DFT results

r2SCAN+U gives a (01-12)-oriented surface of dolomite-type MnSn(BO3)2 (top layer half a plane of B2O2, then 2 O, from the bulk band edges) a surface IP of 7.11 eV.